First-principles data

When P42/mnm NiF2(101) on Pmn21 Te2SO7(110), fit 2 is calculated with r2SCAN+rVV10, the work of separation is 0.708 J m-2, the smallest cross-interface atomic separation is 1.95 angstrom and the interface dipole is 0.455 eV. We ran r2SCAN+rVV10 on Amm2 BaTiO3(010) on R-3m KTbS2(10-14) and found that its work of separation is 0.80 J m-2, its smallest cross-interface atomic separation is 2.24 angstrom and its interface dipole is -0.56 eV. We ran r2SCAN+rVV10 on orthorhombic LaYO3(100) on top of cubic InP(110) and found that its work of separation is 1.37 J m-2, its smallest cross-interface atomic separation is 2.12 angstrom and its interface dipole is -0.845 eV. We ran r2SCAN+rVV10 on tetragonal CuBS2(103) on top of rhombohedral CaCO3(0001) and found that its work of separation is 0.82 J m-2, its smallest cross-interface atomic separation is 1.45 angstrom and its interface dipole is 1.77 eV. We ran r2SCAN+rVV10 on orthorhombic RuB2(110) on top of orthorhombic InS(100) (remark: this method failed a lab check: work of separation) and found that its work of separation is 1.05 J m-2. When monoclinic Ni3Sn4(20-1) on top of orthorhombic CaH2(001) is calculated with r2SCAN+rVV10 (remark: this method failed a lab check: work of separation), the work of separation is 1.02 J m-2. When cubic Au(100) on top of tetragonal FePd(001) is calculated with r2SCAN+rVV10, the work of separation is 3.72 J m-2, the smallest cross-interface atomic separation is 2.57 angstrom and the ΔΦ (Au relative to FePd) is 0.66 eV. When hexagonal Nb3Se4(10-10) on top of hexagonal TaB2(10-11) is calculated with r2SCAN+rVV10, the work of separation is 1.61 J m-2, the smallest cross-interface atomic separation is 2.37 angstrom and the ΔΦ (Nb3Se4 relative to TaB2) is -0.858 eV.